Computed values

Ba2Ag4Ga3Sn in P-4m2, tetragonal by r2SCAN -> unit-cell volume 242.9 Å³, number of formula units Z 1